Computed values

* orthorhombic Cs$_{3}$VSe$_{4}$ (Pnma): r²SCAN+rVV10 unit cell volume (32 atoms) 1183 Å³
* cubic YPo (Fm-3m): r2SCAN meta-GGA unit cell volume (Z = 4) 254.1 Å³
* monoclinic Bi$_{5}$GaSi$_{6}$O$_{21}$ (C2): B3LYP unit cell volume (Z = 2) 889.0 Å³
* orthorhombic Ag$_{7}$V$_{2}$O$_{2}$Br$_{9}$ (Immm): r²SCAN+U+rVV10 unit cell volume (Z = 2) 873.2 Å³, volume per atom 21.83 Å³
* monoclinic Pd$_{4}$AgTe (P2$_{1}$/m): r²SCAN+rVV10 unit cell volume (12 atoms) 200.6 Å³
* Nowotny–Juza lithium zinc nitride: MS2 unit cell volume (Z = 4) 114.2 Å³
* tetragonal AlGaSnBi$_{2}$ (P4$_{2}$/mmc): AM05 unit cell volume 258.3 Å³, number of formula units Z 2
* Ti2CrFe2Ga (C2/m): r2SCAN meta-GGA unit cell volume 163.7 Å³, number of atoms in the cell 12
* cubic Cd$_{30}$TiSe$_{32}$ (P-43m): r²SCAN+rVV10 unit cell volume (Z = 1) 1783 Å³
* monoclinic Ta$_{4}$Rh$_{3}$Au$_{5}$ (Cm): r²SCAN+D3(BJ)-ATM unit cell volume 391.8 Å³, number of formula units Z 2
* rhombohedral Al$_{4}$PSb$_{3}$ (R3m): r2SCAN meta-GGA unit cell volume (hexagonal axes) 650.2 Å³, number of atoms in the cell 24, volume per atom 27.09 Å³
* tetragonal Pb$_{2}$SeTe (P4/mmm): r2SCAN meta-GGA unit cell volume (4 atoms) 129.4 Å³, volume per atom 32.34 Å³
* BaSiAs2O8 (C2/m): SevenNet-0 (machine-learned potential) unit cell volume (Z = 2) 336.6 Å³, volume per atom 14.02 Å³
* Na2YAgI6 (R3): r2SCAN meta-GGA unit cell volume (hexagonal axes, 30 atoms) 1178 Å³
* monoclinic Gd$_{4}$TiO$_{4}$Se$_{4}$ (C2/m): GGA-PBE unit cell volume 519.5 Å³, number of formula units Z 2
* Ta2CB (P-3m1): SevenNet-l3i5 (machine-learned potential) unit cell volume (8 atoms) 99.82 Å³, volume per atom 12.48 Å³
* NaLaTi2O6 (P4/mmm): optB88-vdW unit cell volume (10 atoms) 118.4 Å³
* B2 RuTi: PET-OMAD-S (machine-learned potential) unit cell volume 28.21 Å³, number of atoms in the cell 2
* trigonal Nb$_{3}$Cr$_{3}$C$_{2}$N$_{4}$ (P3m1): MACE-MPA-0 (machine-learned potential) unit cell volume 117.9 Å³, number of formula units Z 1, volume per atom 9.825 Å³
* antifluorite Li2Te (Fm-3m): revPBE unit cell volume (12 atoms) 287.2 Å³
* Na2CAs2 (I4/mmm): GGA-PBEsol unit cell volume (Z = 2) 310.2 Å³
* Li3Ga2 (R-3m): r2SCAN meta-GGA unit cell volume (hexagonal axes, 15 atoms) 223.5 Å³, volume per atom 14.90 Å³
* monoclinic Pt$_{5}$CoSi$_{2}$Ge (Pm): MACE-MPA-0 (machine-learned potential) unit cell volume 130.9 Å³, number of atoms in the cell 9
* orthorhombic GaAl$_{2}$P$_{2}$As (Imm2): GGA-PBE unit cell volume 260.8 Å³, number of atoms in the cell 12, volume per atom 21.74 Å³
* monoclinic iron oxybromide (FeOBr) (P2$_{1}$/c): r²SCAN+U+rVV10 unit cell volume 252.1 Å³, number of atoms in the cell 12, volume per atom 21.01 Å³
* In3AlSbAs3 (P3m1): PET-MAD-S 1.6 (machine-learned potential) unit cell volume 228.0 Å³, number of formula units Z 1, volume per atom 28.50 Å³
* tetragonal V$_{2}$Mn (I4/mmm): DFT-LDA unit cell volume (6 atoms) 69.76 Å³
* tetragonal HfAg (P4/nmm): r²SCAN+SOC unit cell volume 77.09 Å³, number of atoms in the cell 4
* antiperovskite Sc$_{3}$SnC: PET-OMAD-S (machine-learned potential) unit cell volume 89.87 Å³, number of formula units Z 1
* Mo2TaNbC4 (Pmmm): r²SCAN+SOC unit cell volume (8 atoms) 86.18 Å³
* V3Co3SnGeSi2 (Pm): PET-OMat-S (machine-learned potential) unit cell volume (Z = 1) 143.5 Å³
* ScAgS2 (C2): PET-OMat-S+D3(BJ) (machine-learned potential) unit cell volume (Z = 2) 152.7 Å³